## Mn3FeP4 (space group No. 6)
DFT (r2SCAN) results
unit cell volume: 96.48 Å³
number of formula units Z: 1

## V2SiMoC4 (space group No. 156)
DFT (LDA) results
cell volume: 89.34 Å³
number of formula units Z: 1

## Sn2SSe (space group No. 59)
DFT-PBE results
unit-cell volume: 210.3 Å³
number of formula units Z: 2

## ordered Al0.5Ga0.5As0.75Sb0.25 (space group No. 38)
hybrid DFT (HSE06) results
unit cell volume (16 atoms): 389.8 Å³
volume per atom: 24.36 Å³

## Sr3Ni3Zn (space group Cmcm)
DFT (r2SCAN) results
cell volume: 633.9 Å³
number of atoms in the cell: 28
volume per atom: 22.64 Å³

## Sn3PbSeS3 (space group No. 123)
PET-MAD-S 1.6 (machine-learned potential) results
cell volume (Z = 1): 207.9 Å³
volume per atom: 25.99 Å³

## Heusler Zr2TiAl
DFT (r2SCAN) results
remark: doubtful
cell volume V (16 atoms): 322.2 Å³
volume per atom: 20.14 Å³

## FeCoH (space group No. 10)
DFT (r2SCAN) results
volume of the unit cell: 116.3 Å³
number of atoms in the cell: 12
volume per atom: 9.690 Å³

## Li2ZnSn (space group No. 216)
SevenNet-0 (machine-learned potential) results
cell volume (16 atoms): 278.0 Å³
volume per atom: 17.37 Å³

## Hf4Ru5In (space group No. 123)
DFT-PBEsol results
unit cell volume (Z = 1): 164.7 Å³

## PdPtSe2 (space group No. 164)
DFT-PBE results
unit cell volume: 76.66 Å³
number of atoms in the cell: 4

## Mg3Zn5S5Te3 (space group P3m1)
PET-OMat-S (machine-learned potential) results
unit cell volume: 397.0 Å³
number of formula units Z: 1

## RuCu2 (space group No. 139)
DFT-PBE results
volume of the unit cell (Z = 2): 76.29 Å³

## ZrCo3 (space group No. 115)
DFT-PBE results
cell volume (12 atoms): 159.2 Å³

## InLiO (space group P4/mmm)
DFT (LDA) results
volume of the unit cell (3 atoms): 38.43 Å³

## Nb2Cr3N5 (space group No. 187)
vdW-DF3-opt1 results
unit cell volume: 91.44 Å³
number of atoms in the cell: 10